Computed values

CrTaSe4 in Cmmm by PBEsol (remark: another spin order may be lower) -> magnetic moment 2.79 μB/formula unit
Th2NiSi3 in Fmmm by r²SCAN -> magnetic moment 0.00 μB/formula unit
Zr3V2S2Se8 in P3m1 by optB88-vdW (remark: another spin order may be lower) -> magnetic moment 2.13 μB/formula unit
NaCaBiWO6 in R3 by r²SCAN -> magnetic moment 0.00 μB/formula unit
Na4Ga3Ge3O12(OH) in Cc by r²SCAN -> magnetic moment 0.00 μB/formula unit
Y2SiO4Te in Pbcm by r²SCAN -> magnetic moment 0.00 μB/formula unit
V2ReMn in Fm-3m by r²SCAN -> magnetic moment 0.17 μB/formula unit
TiGe in Pnma by LDA -> magnetic moment 0.00 μB/formula unit
FeNi4 in I4/m by TASK -> magnetic moment 5.84 μB/formula unit
BeZrN2 in P3m1 by HSEsol -> magnetic moment 0.00 μB/formula unit
Nb2B3 in P4/mbm by PBE -> magnetic moment 0.00 μB/formula unit
Ca2Ge7O16 in P-4b2 by HSE06 -> magnetic moment 0.00 μB/formula unit
MnCoB2 in Pmn2_1 by PBE (remark: other calculations of this phase find no net moment) -> magnetic moment 1.95 μB/formula unit
Li3CaCuTe3 in P2_1/m by r2SCAN+rVV10 -> magnetic moment 0.00 μB/formula unit
LiTiCoGe in F-43m by PBEsol -> magnetic moment 0.00 μB/formula unit
In2TeSe in R3m by r²SCAN -> magnetic moment 0.00 μB/formula unit